Calculated properties

When Hf4CN3 (space group Pm-3m) is calculated with PBEsol+SOC, the superconducting gap is 0.47 meV, the gap spread is 44 %, the London penetration depth is 33 nm, the coherence length is 280 nm, the Sommerfeld coefficient with phonon enhancement is 7.7 mJ/(K² mol of formula units) and the states of both spins at Fermi level is 0.26 per eV per atom.
We ran PBEsol+SOC on tetragonal Ca$_2$Pt$_4$P$_3$ (space group I$\bar{4}$m2) and found that its superconducting gap is 2.9 meV, its gap spread is 51 %, its London penetration depth is 170 nm, its coherence length is 3.7 nm, its Sommerfeld coefficient with phonon enhancement is 72 mJ/(K² mol of formula units) and its states of both spins at Fermi level is 0.64 per eV per atom.
When trigonal RhPtSb$_2$ (space group P$\bar{3}$m1) is calculated with DFT (r2SCAN), the superconducting gap is 0.41 meV, the gap spread is 55 %, the London penetration depth is 41 nm, the coherence length is 250 nm, the Sommerfeld coefficient with phonon enhancement is 7.0 mJ/(K² mol of formula units) and the states of both spins at Fermi level is 0.44 per eV per atom.
When hexagonal Zr$_5$Sb$_3$As (space group P6$_3$/mcm) is calculated with DFT (r2SCAN), the superconducting gap is 0.80 meV, the gap spread is 47 %, the London penetration depth is 80 nm, the coherence length is 52 nm, the Sommerfeld coefficient with phonon enhancement is 26 mJ/(K² mol of formula units) and the states of both spins at Fermi level is 0.71 per eV per atom.
When orthorhombic Zr$_4$SiN$_2$ (space group Cmcm) is calculated with DFT (r2SCAN), the superconducting gap is 0.36 meV, the gap spread is 45 %, the London penetration depth is 85 nm, the coherence length is 130 nm, the Sommerfeld coefficient with phonon enhancement is 11 mJ/(K² mol of formula units) and the states of both spins at Fermi level is 0.42 per eV per atom.
When hexagonal MoCoP$_2$ (space group P6$_3$/mmc) is calculated with DFT (r2SCAN), the superconducting gap is 0.19 meV, the gap spread is 75 %, the London penetration depth is 54 nm, the coherence length is 340 nm, the Sommerfeld coefficient with phonon enhancement is 6.3 mJ/(K² mol of formula units) and the states of both spins at Fermi level is 0.45 per eV per atom.
When tetragonal LaAu$_3$In$_4$ (space group P4/mmm) is calculated with PBEsol+SOC, the superconducting gap is 0.071 meV, the London penetration depth is 48 nm, the coherence length is 1400 nm, the Sommerfeld coefficient with phonon enhancement is 12 mJ/(K² mol of formula units), the states of both spins at Fermi level is 0.43 per eV per atom and the plasma energy is 5.0 eV.
We ran DFT (r2SCAN) on rhombohedral As$_3$Se$_2$ (space group R$\bar{3}$m) and found that its superconducting gap is 0.11 meV, its London penetration depth is 78 nm, its coherence length is 620 nm, its Sommerfeld coefficient with phonon enhancement is 6.7 mJ/(K² mol of formula units), its states of both spins at Fermi level is 0.38 per eV per atom and its plasma energy is 3.1 eV.
When tetragonal Al$_8$Si (space group I4/mmm) is calculated with DFT (r2SCAN), the superconducting gap is 0.40 meV, the gap spread is 42 %, the London penetration depth is 23 nm, the coherence length is 470 nm, the Sommerfeld coefficient with phonon enhancement is 12 mJ/(K² mol of formula units) and the states of both spins at Fermi level is 0.37 per eV per atom.
We ran PBEsol+SOC on Ca2IrAl3 (space group P63/mmc) and found that its superconducting gap is 0.027 meV, its London penetration depth is 77 nm, its coherence length is 2100 nm, its Sommerfeld coefficient with phonon enhancement is 9.7 mJ/(K² mol of formula units), its states of both spins at Fermi level is 0.50 per eV per atom and its plasma energy is 3.0 eV.
We ran DFT (r2SCAN) on monoclinic BaZn$_2$ (space group C2/c) and found that its superconducting gap is 0.31 meV, its gap spread is 42 %, its London penetration depth is 73 nm, its coherence length is 190 nm, its Sommerfeld coefficient with phonon enhancement is 6.2 mJ/(K² mol of formula units) and its states of both spins at Fermi level is 0.50 per eV per atom.